DFT results

Calculations on In6LaNi3 (space group Pmmn, no. 59) with r2SCAN yield an electrons per atom (filled shells, In 5s) of 1.1, a band centre from the Fermi level (filled shells, In 5s) of -5.69 eV, an electrons per atom (filled shells, In 5p) of 2.1 and a band centre from the Fermi level (filled shells, In 5p) of -3.22 eV. Calculations on AgPd(IO3)3 (space group P-1) with r2SCAN yield an electrons per atom (filled shells, Ag 4d) of 9.9, a band centre from the valence band top (filled shells, Ag 4d) of -1.40 eV, an electrons per atom (filled shells, Pd 4d) of 8.5, a band centre from the valence band top (filled shells, Pd 4d) of -1.62 eV, an electrons per atom (filled shells, I 5p) of 2.2 and a band centre from the valence band top (filled shells, I 5p) of -6.01 eV. Calculations on NbPd12Sn3 (space group P4/mmm) with r2SCAN yield an electrons per atom (filled shells, Sn 5p) of 2.4 and a band centre from the Fermi level (filled shells, Sn 5p) of -4.52 eV. Calculations on BiLa3Se6 (space group Cmc2_1, no. 36) with r2SCAN+rVV10 yield an electrons per atom (filled shells, Se 4p) of 4.6 and a band centre from the valence band top (filled shells, Se 4p) of -1.68 eV. Calculations on CoSb2Ti4 (space group I4/mcm, no. 140) with r2SCAN yield an electrons per atom (filled shells, Ti 3d) of 3.0, a band centre from the Fermi level (filled shells, Ti 3d) of -1.77 eV, an electrons per atom (filled shells, Co 3d) of 7.8, a band centre from the Fermi level (filled shells, Co 3d) of -2.34 eV, an electrons per atom (filled shells, Sb 5s) of 1.6 and a band centre from the Fermi level (filled shells, Sb 5s) of -9.91 eV. With r2SCAN, we obtain for WMnRh2 (space group P4/mmm) an electrons per atom (filled shells, W 5d) of 4.8, a band centre from the Fermi level (filled shells, W 5d) of -3.26 eV, an electrons per atom (filled shells, Mn 3d) of 5.6, a band centre from the Fermi level (filled shells, Mn 3d) of -2.67 eV, an electrons per atom (filled shells, Rh 4d) of 8.3 and a band centre from the Fermi level (filled shells, Rh 4d) of -3.20 eV. Calculations on Sr2MnPd4As3 (space group P-4m2) with r2SCAN yield an electrons per atom (filled shells, Mn 3d) of 5.5, a band centre from the Fermi level (filled shells, Mn 3d) of -3.63 eV, an electrons per atom (filled shells, Pd 4d) of 9.4, a band centre from the Fermi level (filled shells, Pd 4d) of -3.42 eV, an electrons per atom (filled shells, As 4s) of 1.7 and a band centre from the Fermi level (filled shells, As 4s) of -11.51 eV. With r2SCAN, we obtain for AgCo4Zr (space group F-43m, no. 216) an electrons per atom (filled shells, Zr 4d) of 3.3, a band centre from the Fermi level (filled shells, Zr 4d) of -2.67 eV, an electrons per atom (filled shells, Co 3d) of 7.8, a band centre from the Fermi level (filled shells, Co 3d) of -2.73 eV, an electrons per atom (filled shells, Ag 4d) of 9.7 and a band centre from the Fermi level (filled shells, Ag 4d) of -5.36 eV. Calculations on Ge2IrZr2 (space group P4/mbm, no. 127) with r2SCAN yield an electrons per atom (filled shells, Ge 4p) of 2.9 and a band centre from the Fermi level (filled shells, Ge 4p) of -4.21 eV. Calculations on silver ferricyanide (space group P-31m, no. 162) with r2SCAN yield an electrons per atom (filled shells, N 2p) of 3.7 and a band centre from the valence band top (filled shells, N 2p) of -3.72 eV. Calculations on Mo6Nb2TaW3 (space group Immm, no. 71) with r2SCAN yield an electrons per atom (filled shells, Ta 5d) of 3.9, a band centre from the Fermi level (filled shells, Ta 5d) of -2.48 eV, an electrons per atom (filled shells, Nb 4d) of 4.2, a band centre from the Fermi level (filled shells, Nb 4d) of -2.46 eV, an electrons per atom (filled shells, W 5d) of 4.8 and a band centre from the Fermi level (filled shells, W 5d) of -2.67 eV. Calculations on La2NO (space group R-3m, no. 166) with r2SCAN yield an electrons per atom (filled shells, La 5d) of 1.5, a band centre from the Fermi level (filled shells, La 5d) of -3.00 eV, an electrons per atom (filled shells, La 4f) of 0.2, a band centre from the Fermi level (filled shells, La 4f) of -2.91 eV, an electrons per atom (filled shells, O 2p) of 4.8 and a band centre from the Fermi level (filled shells, O 2p) of -4.95 eV. Calculations on Sr3PtAl3Ge2 (space group P-62m) with r2SCAN yield an electrons per atom (filled shells, Pt 5d) of 9.1, a band centre from the Fermi level (filled shells, Pt 5d) of -3.26 eV, an electrons per atom (filled shells, Al 3p) of 2.3, a band centre from the Fermi level (filled shells, Al 3p) of -2.71 eV, an electrons per atom (filled shells, Ge 4s) of 1.5 and a band centre from the Fermi level (filled shells, Ge 4s) of -7.85 eV. With r2SCAN, we obtain for AgAuCaLa (space group F-43m, no. 216) an electrons per atom (filled shells, La 5d) of 2.7, a band centre from the Fermi level (filled shells, La 5d) of -1.98 eV, an electrons per atom (filled shells, La 4f) of 0.1, a band centre from the Fermi level (filled shells, La 4f) of -2.25 eV, an electrons per atom (filled shells, Ag 4d) of 9.8 and a band centre from the Fermi level (filled shells, Ag 4d) of -5.16 eV. Calculations on Ag2F8IrPd (space group P-1, no. 2) with r2SCAN yield an electrons per atom (filled shells, Ag 4d) of 9.9, a band centre from the valence band top (filled shells, Ag 4d) of -1.25 eV, an electrons per atom (filled shells, Pd 4d) of 8.5, a band centre from the valence band top (filled shells, Pd 4d) of -1.37 eV, an electrons per atom (filled shells, Ir 5d) of 6.5 and a band centre from the valence band top (filled shells, Ir 5d) of -3.39 eV. Calculations on RbCuFe(PO4)2 (space group P21/c) with r2SCAN+U yield an electrons per atom (filled shells, Rb 4p) of 6.0, a band centre from the valence band top (filled shells, Rb 4p) of -8.48 eV, an electrons per atom (filled shells, Cu 3d) of 9.2, a band centre from the valence band top (filled shells, Cu 3d) of -3.09 eV, an electrons per atom (filled shells, Fe 3d) of 5.6 and a band centre from the valence band top (filled shells, Fe 3d) of -5.78 eV. With r2SCAN+rVV10, we obtain for CuMgRbS2 (space group Cmme, no. 67) an electrons per atom (filled shells, Rb 4p) of 6.0, a band centre from the valence band top (filled shells, Rb 4p) of -10.91 eV, an electrons per atom (filled shells, Cu 3d) of 9.7, a band centre from the valence band top (filled shells, Cu 3d) of -1.46 eV, an electrons per atom (filled shells, S 3p) of 5.3 and a band centre from the valence band top (filled shells, S 3p) of -2.56 eV. Calculations on PtRhTaTi (space group I-4m2, no. 119) with r2SCAN yield an electrons per atom (filled shells, Ti 3d) of 2.9, a band centre from the Fermi level (filled shells, Ti 3d) of -2.22 eV, an electrons per atom (filled shells, Ta 5d) of 3.9, a band centre from the Fermi level (filled shells, Ta 5d) of -2.97 eV, an electrons per atom (filled shells, Rh 4d) of 8.2 and a band centre from the Fermi level (filled shells, Rh 4d) of -3.28 eV. Calculations on Ge6HfMn4 (space group Fmm2, no. 42) with r2SCAN yield an electrons per atom (filled shells, Hf 5d) of 2.9, a band centre from the Fermi level (filled shells, Hf 5d) of -2.76 eV, an electrons per atom (filled shells, Mn 3d) of 6.0, a band centre from the Fermi level (filled shells, Mn 3d) of -2.27 eV, an electrons per atom (filled shells, Ge 4s) of 1.5 and a band centre from the Fermi level (filled shells, Ge 4s) of -8.89 eV. With r2SCAN, we obtain for AgC2La2 (space group C2/c, no. 15) an electrons per atom (filled shells, C 2p) of 3.0 and a band centre from the Fermi level (filled shells, C 2p) of -4.15 eV. With r2SCAN, we obtain for CaPd6Sc5 (space group Cmmm, no. 65) an electrons per atom (filled shells, Sc 3d) of 1.7, a band centre from the Fermi level (filled shells, Sc 3d) of -2.37 eV, an electrons per atom (filled shells, Pd 4d) of 9.3 and a band centre from the Fermi level (filled shells, Pd 4d) of -3.57 eV. With r2SCAN, we obtain for InNi2Sc (space group Pmma, no. 51) an electrons per atom (filled shells, Sc 3d) of 1.9, a band centre from the Fermi level (filled shells, Sc 3d) of -2.16 eV, an electrons per atom (filled shells, Ni 3d) of 8.9, a band centre from the Fermi level (filled shells, Ni 3d) of -1.94 eV, an electrons per atom (filled shells, In 5s) of 1.2 and a band centre from the Fermi level (filled shells, In 5s) of -6.23 eV. With r2SCAN, we obtain for Na2LuWO4(PO4) (space group Ibca) an electrons per atom (filled shells, P 3p) of 1.0, a band centre from the valence band top (filled shells, P 3p) of -4.75 eV, an electrons per atom (filled shells, O 2p) of 4.9 and a band centre from the valence band top (filled shells, O 2p) of -2.00 eV. With r2SCAN+rVV10, we obtain for C14H34B18CoOS4 (space group P1) an electrons per atom (filled shells, Co 3d) of 7.7, a band centre from the valence band top (filled shells, Co 3d) of -2.20 eV, an electrons per atom (filled shells, H 1s) of 0.8, a band centre from the valence band top (filled shells, H 1s) of -5.25 eV, an electrons per atom (filled shells, B 2p) of 2.2 and a band centre from the valence band top (filled shells, B 2p) of -4.44 eV. Calculations on La4O4S3 (space group Amm2, no. 38) with r2SCAN yield an electrons per atom (filled shells, S 3p) of 4.5 and a band centre from the valence band top (filled shells, S 3p) of -1.78 eV. With r2SCAN, we obtain for AgF6PdRb2 (space group Fm-3m, no. 225) an electrons per atom (filled shells, Rb 4p) of 6.0, a band centre from the Fermi level (filled shells, Rb 4p) of -9.94 eV, an electrons per atom (filled shells, Ag 4d) of 9.7, a band centre from the Fermi level (filled shells, Ag 4d) of -2.42 eV, an electrons per atom (filled shells, Pd 4d) of 8.1 and a band centre from the Fermi level (filled shells, Pd 4d) of -3.05 eV. With r2SCAN+rVV10, we obtain for BaBr8Ga2Hg (space group R-3, no. 148) an electrons per atom (filled shells, Ba 5p) of 6.0, a band centre from the valence band top (filled shells, Ba 5p) of -13.22 eV, an electrons per atom (filled shells, Hg 5d) of 10, a band centre from the valence band top (filled shells, Hg 5d) of -3.84 eV, an electrons per atom (filled shells, Ga 4s) of 0.9 and a band centre from the valence band top (filled shells, Ga 4s) of -8.48 eV. Calculations on La2Ni3P4Rh (space group P-4m2, no. 115) with r2SCAN yield an electrons per atom (filled shells, La 5d) of 2.4, an electrons per atom (filled shells, La 4f) of 0.2, a band centre from the Fermi level (filled shells, La 4f) of -2.33 eV, an electrons per atom (filled shells, Ni 3d) of 8.8, a band centre from the Fermi level (filled shells, Ni 3d) of -2.62 eV and an electrons per atom (filled shells, Rh 4d) of 8.3. With r2SCAN, we obtain for Ag6BaGe2 (space group P4/mmm, no. 123) an electrons per atom (filled shells, Ge 4p) of 3.4 and a band centre from the Fermi level (filled shells, Ge 4p) of -2.58 eV. Calculations on Br2C2N2O2 (space group P2_12_12_1, no. 19) with r2SCAN+rVV10 yield an electrons per atom (filled shells, C 2p) of 2.4, a band centre from the valence band top (filled shells, C 2p) of -5.84 eV, an electrons per atom (filled shells, O 2p) of 4.2, a band centre from the valence band top (filled shells, O 2p) of -4.66 eV, an electrons per atom (filled shells, N 2p) of 2.8 and a band centre from the valence band top (filled shells, N 2p) of -5.66 eV. Calculations on Ag3Cl6Hg (space group P2_1/c, no. 14) with r2SCAN+rVV10 yield an electrons per atom (filled shells, Ag 4d) of 9.8, a band centre from the Fermi level (filled shells, Ag 4d) of -2.66 eV, an electrons per atom (filled shells, Hg 5d) of 10, a band centre from the Fermi level (filled shells, Hg 5d) of -6.12 eV, an electrons per atom (filled shells, Cl 3p) of 5.5 and a band centre from the Fermi level (filled shells, Cl 3p) of -2.91 eV. Calculations on Ba2InO6Pt (space group R-3m, no. 166) with r2SCAN yield an electrons per atom (filled shells, Ba 5p) of 5.9, a band centre from the Fermi level (filled shells, Ba 5p) of -11.37 eV, an electrons per atom (filled shells, Pt 5d) of 7.3, a band centre from the Fermi level (filled shells, Pt 5d) of -4.42 eV, an electrons per atom (filled shells, In 5s) of 0.5 and a band centre from the Fermi level (filled shells, In 5s) of -5.77 eV.